Calculated properties

crystal; space group; functional; result
AgSc₂CSn; P4/mmm, no. 123; DFT-PBEsol; "conventional cell volume (Z = 1) 87.03 Å³; volume per atom 17.41 Å³"
ordered CaCd₀.₅Zn₀.₅ZrTiO₆; P4₂, no. 77; MS2; conventional cell volume (40 atoms) 464.4 Å³